With r2SCAN meta-GGA, we obtain for NaCo2S2 [Pnma] a magnetic moment of 0.06 μ_B/atom.
With rev-vdW-DF2, we obtain for thallium(I) oxide [P6_3mc] a magnetic moment of 0.00 μ_B/atom.